Within r2SCAN, Na2Sb(SO4)F3 (space group Cmce) is found to have a G-modulus of 15.7 GPa, a Young's modulus E of 41.1 GPa, a Poisson's ratio of 0.31, a ρ of 3.59 g/cc, a K of 36.0 GPa and an elastic anisotropy (universal index) of 0.95.
A Li$_{Mg}$ center in BaMg$_{5}$As$_{4}$ (space group P-3m1) (Wyck. 1b, frac. coords. 0 0 0.5) was studied in r2SCAN with HSE06 band edges, where its (0/-) CTL above the VBM equals 0.01 eV and its (0/-) CTL below the CBM equals 1.37 eV.
Na4CeDy3S8 (space group R-3m) was studied in r2SCAN, where its ab-plane effective electron mass equals 0.62 m₀ and its electron effective mass along c equals 0.83 m₀.
γ-ZrH (space group P42/mmc) was studied in r2SCAN, where its size of the H NMR quadrupolar coupling C$_{Q}$ equals 0.0063 MHz and its highest nuclear quadrupole resonance frequency of hydrogen equals 0.0047 MHz.
Hf$_{7}$ZrO$_{16}$ (space group P1) was studied in r2SCAN, where its refractive index for light polarized at θ = 1° from z and φ = 85° from x equals 2.158, its refractive index for light polarized at θ = 90° from z and φ = −44° from x equals 2.164 and its refractive index for light polarized at θ = 89° from z and φ = −134° from x equals 2.212.
Within r2SCAN, GaScCa2Se5 (space group Cmc2_1) is found to have an E$_{hull}$ of 36 meV per atom, a cohesive energy E$_{c}$ of 4.37 eV atom⁻¹ and a ρ of 4.50 g/cc.
Within HSE06 + spin-orbit coupling, the SiGe (Ge fraction 0.90625)/ZnS$_{0.5}$Se$_{0.125}$Te$_{0.375}$ heterojunction, pseudomorphic on Ge(110) (remark: this method failed a lab check: barrier for electrons) is found to have a conduction-band offset (ZnS$_{0.5}$Se$_{0.125}$Te$_{0.375}$ minus Si$_{0.09375}$Ge$_{0.90625}$) of 0.275 eV.
Fe2Pt7 (space group P-62m) was studied in PBEsol+DMFT, where its calculated energy gap equals 0.00 eV.
IrAgZn4 (space group C2/m) was studied in r2SCAN, where its bare conduction-electron plasma energy E$_{p}$ equals 6.35 eV, its smallest principal value of unscreened ħω_p equals 5.84 eV, its position of the lowest plasmon resonance equals 13.43 eV, its localised surface plasmon Q factor (−ε$_{1}$/ε$_{2}$) for 633 nm light equals 0.56, its α$_{s}$ (opaque sample) equals 35 % and its visible transmittance T$_{vis}$ at a film thickness of 10 nm equals 33 %.
A V$_{O}$ center in Sr$_{2}$TiO$_{3}$F$_{2}$ (space group P4/nmm) (Wyck. 4f, x/a = 0.75, y/b = 0.25, z/c = 0.29) was studied in r2SCAN with HSE06 band edges (remark: further charges may be stable), where its emission FWHM at 300 K for hole capture in charge state +1 equals 0.67 eV.
Within r2SCAN, Y4GeN3 (space group P63/mmc) is found to have a CIELAB lightness of 67, a CIELAB a* of 6, a b* value of 11 and a C*$_{ab}$ of 13.
Within r2SCAN, gamma′-Fe$_{3}$PdN is found to have a calculated energy gap of 0.00 eV.
Within r2SCAN+rVV10, MgGe$_{2}$Se$_{5}$ (space group C2) is found to have a formation energy from the elements of -0.57 eV atom⁻¹.
melt-quenched amorphous B–C–H (15 at.% B, 61 at.% C and 24 at.% H, 2.814 g/cc) was studied in r2SCAN+rVV10 (remark: a learned potential made the glass; the glass is under strong stress), where its high-frequency dielectric constant ε$_{∞}$ equals 8.92 and its static relative permittivity equals 10.0.
C7H5AlCl2O2 (space group P-1) was studied in r2SCAN+rVV10 shifted to the HSE06 gap, where its photon energy at which the direct absorption coefficient reaches 1 μm⁻¹ equals 4.13 eV, its calculated energy difference ΔE (absorption onset minus band gap) equals 0.04 eV, its photon energy at which the direct absorption coefficient reaches 10 μm⁻¹ equals 4.15 eV, its absorption coefficient at 589 nm from direct transitions equals 0.00 per μm and its ideal PCE at 0.5 μm absorber thickness (direct transitions only) equals 0.0 %.
Within r2SCAN+rVV10, CeK2Cl6 (space group C2/m) is found to have a hole effective mass along the b axis of 1.8 m₀, a m$_{h}$* (3° from c) of 3.7 m₀ and a m$_{h}$ at 3° to the (100) plane normal of 25 m₀.